[DFT (LDA)] cubic AlIn3S4 (Pm-3m): volume of the unit cell = 162.1 Å³, number of formula units Z = 1
[rev-vdW-DF2] monoclinic PSI (P2_1/c): volume of the unit cell = 334.0 Å³, number of atoms in the cell = 12
[PBEsol+SOC] CuIn2AsSe2 (I-4m2): volume of the unit cell = 305.1 Å³, number of atoms in the cell = 12, volume per atom = 25.42 Å³
[DFT-PBEsol] orthorhombic La4PtSeS2 (Cmmm): volume of the unit cell (Z = 2) = 415.5 Å³
[DFT-r2SCAN] rhombohedral Y2MnAl3 (R-3m): volume of the unit cell (hexagonal axes) = 362.0 Å³, number of formula units Z = 3
[HSE03] orthorhombic MgCdSeS (Pmm2): volume of the unit cell = 163.7 Å³, number of formula units Z = 2, volume per atom = 20.46 Å³
[optB88-vdW] trigonal Si2SbAsTe5 (P3m1): volume of the unit cell = 266.4 Å³, number of formula units Z = 1, volume per atom = 29.60 Å³
[PET-OMat-S (machine-learned potential)] cubic NiFe (Pm-3m): volume of the unit cell (Z = 1) = 22.89 Å³